With r2SCAN+rVV10, we obtain for OsC<sub>3</sub>O<sub>3</sub>I<sub>2</sub> in #12 an energy above the ground-state hull of 39 meV atom⁻¹, an E<sub>coh</sub> of 5.45 eV atom⁻¹, a ρ<sub>calc</sub> of 4.55 g/cm^3 and a ΔE<sub>f</sub> with SOC of -0.644 eV atom⁻¹.
Calculations on CaZn<sub>3</sub>O<sub>4</sub> in #8 with r2SCAN meta-GGA yield an energy above the ground-state hull of 100 meV atom⁻¹, an E<sub>coh</sub> of 4.16 eV atom⁻¹ and a ρ<sub>calc</sub> of 4.78 g/cm^3.
With r2SCAN+rVV10, we obtain for Rb2PBr5 in I4mm an energy above the ground-state hull of 27 meV atom⁻¹, an E<sub>coh</sub> of 2.75 eV atom⁻¹ and a ρ<sub>calc</sub> of 3.65 g/cm^3.
With r2SCAN+rVV10, we obtain for KAg<sub>2</sub>AcI<sub>6</sub> in #148 an energy above the ground-state hull of 100 meV atom⁻¹, an E<sub>coh</sub> of 3.07 eV atom⁻¹, a ρ<sub>calc</sub> of 4.70 g/cm^3 and a ΔE<sub>f</sub> with SOC of -1.069 eV atom⁻¹.
With r2SCAN meta-GGA, we obtain for MgHf(SO<sub>4</sub>)<sub>3</sub> in #161 an energy above the ground-state hull of 0.0 meV atom⁻¹, an E<sub>coh</sub> of 5.11 eV atom⁻¹, a ρ<sub>calc</sub> of 3.31 g/cm^3 and a ΔE<sub>f</sub> with SOC of -2.107 eV atom⁻¹.
Calculations on FeGa2O4 in I41/amd with r2SCAN+U yield an energy above the ground-state hull of 0.0 meV atom⁻¹ and a ρ<sub>calc</sub> of 5.82 g/cm^3.
Calculations on Cu<sub>2</sub>Fe<sub>3</sub>Sn(PO<sub>4</sub>)<sub>6</sub> in #1 with r2SCAN+U yield an energy above the ground-state hull of 58 meV atom⁻¹, a ρ<sub>calc</sub> of 3.75 g/cm^3 and a ΔE<sub>f</sub> with SOC of -2.037 eV atom⁻¹.
With r2SCAN+rVV10, we obtain for NiP2S6 in C2 an energy above the ground-state hull of 104 meV atom⁻¹, an E<sub>coh</sub> of 3.60 eV atom⁻¹ and a ρ<sub>calc</sub> of 2.89 g/cm^3.